Q: What does DFT (r2SCAN) give for GdCuS2 (space group P21/c) (remark: without LO-TO splitting)?
A: The highest zone-center phonon frequency is 317 cm-1.

Q: What does r2SCAN+D3(BJ) give for PbZnBr2I2 (space group C2/m) (remark: without LO-TO splitting)?
A: The highest zone-center phonon frequency is 147 cm-1.

Q: What does PET-MAD-S 1.6 (machine-learned potential) give for HfNbCu (space group P4/nmm) (remark: without LO-TO splitting)?
A: The highest zone-center phonon frequency is 201 cm-1.

Q: What does PET-OMAD-S (machine-learned potential) give for RbIrTe2 (space group P-3m1) (remark: without LO-TO splitting)?
A: The highest zone-center phonon frequency is 174 cm-1.

Q: What does MACE-MPA-0+D3(BJ) (machine-learned potential) give for Al3As2P (space group Imm2) (remark: without LO-TO splitting)?
A: The highest zone-center phonon frequency is 406 cm-1.

Q: What does PET-OMat-S (machine-learned potential) give for fluorite-type CoSi2 (+4.5% shear strain between [110] and [001]) (remark: without LO-TO splitting)?
A: The highest zone-center phonon frequency is 347 cm-1.

Task: estimate the SevenNet-l3i5 (machine-learned potential) result for AgRuGa (space group Pmmm) (remark: without LO-TO splitting).
Answer: highest zone-center phonon frequency 304 cm-1

Task: estimate the hybrid DFT (HSE06) result for V2MoRe (space group F-43m) (remark: without LO-TO splitting).
Answer: highest zone-center phonon frequency 321 cm-1

Q: What does DFT-PBEsol give for Li2CdGeSe2Te2 (space group Fmm2) (+1% biaxial strain in the (010) plane) (remark: without LO-TO splitting)?
A: The highest zone-center phonon frequency is 372 cm-1.

Q: What does r2SCAN+U give for Ca2CoNbO6 (space group P21/c) (remark: without LO-TO splitting)?
A: The highest zone-center phonon frequency is 820 cm-1.

Q: What does DFT-PBEsol give for Ga4NP2As (space group P-4m2) (remark: without LO-TO splitting)?
A: The highest zone-center phonon frequency is 451 cm-1.

Q: What does HSEsol give for epsilon-TaN (space group P-62m) (remark: without LO-TO splitting)?
A: The highest zone-center phonon frequency is 730 cm-1.

Task: estimate the DFT-PBEsol result for Pb2ZnSnTe4 (space group R-3m) (on the lattice of Pb2CdSnTe4) (remark: without LO-TO splitting).
Answer: highest zone-center phonon frequency 125 cm-1

Task: estimate the SevenNet-l3i5 (machine-learned potential) result for CuGa3As2Te2 (space group P-4m2) (remark: without LO-TO splitting).
Answer: highest zone-center phonon frequency 230 cm-1

Q: What does HSE03 give for MgTiGa2 (space group P4/mmm) (remark: without LO-TO splitting)?
A: The highest zone-center phonon frequency is 325 cm-1.

Q: What does HSEsol give for Rb4MgP2 (space group R-3m) (on the lattice of Rb4CdP2) (remark: without LO-TO splitting)?
A: The highest zone-center phonon frequency is 481 cm-1.

Q: What does PET-OMat-S (machine-learned potential) give for Mg2NbRh4In (space group P4/mmm) (remark: without LO-TO splitting)?
A: The highest zone-center phonon frequency is 316 cm-1.

Task: estimate the hybrid DFT (HSE06) result for Mo2N (space group R-3m) (remark: without LO-TO splitting).
Answer: highest zone-center phonon frequency 665 cm-1

Task: estimate the PET-OMat-S (machine-learned potential) result for MgTa2O6 (space group Cmmm) (remark: without LO-TO splitting).
Answer: highest zone-center phonon frequency 856 cm-1

Task: estimate the DFT (r2SCAN) result for Zn3Mo2O9 (space group P21/m) (remark: without LO-TO splitting).
Answer: highest zone-center phonon frequency 975 cm-1

Q: What does SevenNet-l3i5 (machine-learned potential) give for Sr2Hg2As3 (space group C2/m) (remark: without LO-TO splitting)?
A: The highest zone-center phonon frequency is 215 cm-1.

Task: estimate the DFT (r2SCAN) result for NiCoS2 (space group R-3m) (remark: without LO-TO splitting).
Answer: highest zone-center phonon frequency 444 cm-1

Task: estimate the r2SCAN+rVV10 result for SrSnF4 (space group P4/nmm) (remark: has imaginary modes; without LO-TO splitting).
Answer: highest zone-center phonon frequency 477 cm-1

Task: estimate the r2SCAN+U result for LaCr(PO4)2 (space group P-3) (remark: without LO-TO splitting).
Answer: highest zone-center phonon frequency 1107 cm-1